Calculated properties

According to r2SCAN, BaAl₂Te₄ (space group I422) has a cell volume V of 505.1 Å³, a number of atoms in the cell of 14 and a volume per atom of 36.08 Å³.
At the revPBE level, TaSbO₅ (space group Cmmm) shows a unit cell volume (Z = 4) of 399.9 Å³.
According to PBEsol, Cu₂GaBS₄ (space group I-4) has a volume of the conventional unit cell (16 atoms) of 254.4 Å³.
According to PET-OMat-S (machine-learned potential), Ru₂CuAl (space group P4/mmm) has a unit cell volume (Z = 1) of 52.72 Å³.
According to PBEsol, YTi₅Al₄ (space group P4/mmm) has a unit cell volume (Z = 1) of 170.4 Å³.
According to r2SCAN, NaLiAgSn (space group F-43m) has a unit-cell volume of 319.7 Å³, a number of formula units Z of 4 and a volume per atom of 19.98 Å³.
According to OFR2, TaNb3AsBi3 (space group Pmm2) has a cell volume of 170.2 Å³, a number of atoms in the cell of 8 and a volume per atom of 21.28 Å³.
At the r2SCAN level, GdRhPb2 (space group Cmcm) shows a unit cell volume of 381.3 Å³ and a number of formula units Z of 4.
At the PBEsol level, AgPt2Si (space group C2/m) shows a volume of the conventional unit cell (16 atoms) of 242.6 Å³.
At the r2SCAN level, Na₂SrBr₄ (space group Pbam) shows a unit cell volume (Z = 2) of 441.6 Å³.
According to r2SCAN, CuGaAl₄Se₈ (space group P-42m) has a unit cell volume of 333.8 Å³ and a number of formula units Z of 1.
According to PBEsol, Al (aluminium) has a unit cell volume of 64.66 Å³ and a number of atoms in the cell of 4.
At the SCAN level, MgZrIrIn (space group F-43m) shows a volume of the conventional unit cell of 281.0 Å³, a number of formula units Z of 4 and a volume per atom of 17.56 Å³.
According to r²SCAN+rVV10, NiCu (space group Amm2) has a unit cell volume (Z = 6) of 129.7 Å³.
At the PBEsol level, CoFe (space group Pmm2) shows a unit cell volume of 86.99 Å³, a number of atoms in the cell of 8 and a volume per atom of 10.87 Å³.
According to PBEsol, Hf₂CuPd (space group Fm-3m) has a unit-cell volume (16 atoms) of 273.8 Å³ and a volume per atom of 17.11 Å³.
According to PBEsol, ZrSi₅C₃Ge₃ (space group Pm) has a cell volume V of 184.0 Å³, a number of atoms in the cell of 12 and a volume per atom of 15.33 Å³.
At the LDA level, NbSnS₂Se₂ (space group P-6m2) shows a unit-cell volume of 124.6 Å³, a number of atoms in the cell of 6 and a volume per atom of 20.76 Å³.
According to PBE, InAlN₂ (space group P3m1) has a unit cell volume of 106.1 Å³ and a number of atoms in the cell of 8.
At the r2SCAN level, ScZrZn₂ (space group P4/mmm) shows a conventional cell volume of 73.45 Å³ and a number of atoms in the cell of 4.
According to PET-OMAD-S (machine-learned potential), SnO2 (space group I-4) has a cell volume V (Z = 8) of 544.4 Å³ and a volume per atom of 22.68 Å³.
According to LDA, ZnSnF₆ (zinc hexafluorostannate) (space group R-3) has a unit cell volume (hexagonal axes, Z = 3) of 290.1 Å³.
According to r2SCAN, LiMgSb (space group P4₂/mmc) has a unit cell volume (6 atoms) of 145.1 Å³ and a volume per atom of 24.18 Å³.
According to rMS-RPBEl, V2ZrN (space group Cmmm) has a volume of the unit cell (Z = 2) of 107.7 Å³ and a volume per atom of 13.46 Å³.